compound  space group  theory  remark  result
NiSb₂(110)/BAs(110) interface  -  r²SCAN+rVV10 with HSE06 band edges  this method failed a lab check: a barrier's change between two metals on one substrate  electron barrier 1.39 eV; hole barrier 0.365 eV
Nb₄InC₂Te  P-6m2  SevenNet-l3i5 (machine-learned potential)  -  lowest optical phonon at the zone centre (negative if imaginary) 47.56 cm⁻¹